With r2SCAN+rVV10, we obtain for C19H14FNO2 (space group P-1) an effective hole mass along a direction 5 degrees from the crystallographic b axis of 3.8 mₑ and a hole effective mass mh* at 19° from [001] of 26 mₑ. With r²SCAN, we obtain for BaLu2PdO5 (space group P4/mbm) a mh (∥ ab) of 3.2 mₑ and a mh* (∥ c) of 2.3 mₑ. With r²SCAN, we obtain for SrAsO3 (space group Cm) a mh* (∥ c) of 1.1 mₑ. With r²SCAN, we obtain for CuNbO3Cl (space group P-1) a mh at 2° to [100] of 1.8 mₑ, an effective hole mass along a direction 10 degrees from the crystallographic b axis of 15 mₑ and a hole effective mass mh* at 10° from the (001) normal of 41 mₑ. With r2SCAN+rVV10, we obtain for TlHgICl2 (space group P21/m) a hole effective mass along [010] of 1.4 mₑ, a hole effective mass at 11° from [101] of 1.9 mₑ and a hole effective mass at 16° from [10−1] of 6.2 mₑ. Calculations on Ca2MnTcN4 (space group Pmmn) with r²SCAN yield an a-axis hole effective mass of 0.83 mₑ, a mh* (∥ c) of 3.6 mₑ and a hole effective mass along [010] of 8.7 mₑ. With r²SCAN, we obtain for Ag2MgNpS4 (space group P2/m) a hole effective mass at 6° from [101] of 0.48 mₑ, a hole effective mass along [010] of 1.4 mₑ and a hole effective mass at 7° from [10−1] of 3.1 mₑ. With r²SCAN, we obtain for sodium aluminium diphosphate (NaAlP2O7) (space group P21/c) a hole effective mass mh* at 5° from [001] of 1.9 mₑ, a hole effective mass along [010] of 5.6 mₑ and a hole effective mass at 5° from the a* axis of 13 mₑ. With r²SCAN, we obtain for Na3LuSi2O7 (space group P63/m) a mh (∥ ab) of 36 mₑ and a mh* (∥ c) of 12 mₑ. With r2SCAN+U+rVV10, we obtain for NaScVBr6 (space group P-31c) a mh (∥ ab) of 11 mₑ and a mh* (∥ c) of 6.4 mₑ. Calculations on Rb2Pb2Ge2O7 (space group P-3m1) with r²SCAN yield a mh (∥ ab) of 3.5 mₑ and a mh* (∥ c) of 3.7 mₑ. With r2SCAN+rVV10, we obtain for Cs2RbBi2Cl9 (space group P321) a mh (∥ ab) of 3.1 mₑ and a mh* (∥ c) of 0.74 mₑ. With r2SCAN+rVV10, we obtain for AgNpCl6 (space group R-3) a mh (∥ ab) of 2.5 mₑ and a mh* (∥ c) of 3.3 mₑ. Calculations on K7O2IBr2 (space group I4/mmm) with r2SCAN+rVV10 yield a mh (∥ ab) of 1.3 mₑ. Calculations on Sr2LaAgSe4 (space group P2/m) with r2SCAN+rVV10 yield a hole effective mass along [010] of 0.36 mₑ, a m*h (∥ [101]) of 0.74 mₑ and a m*h (∥ [10−1]) of 11 mₑ. Calculations on CsGaHP3O10 (space group C2) with r²SCAN yield an a-axis hole effective mass of 3.4 mₑ and a hole effective mass along [010] of 34 mₑ.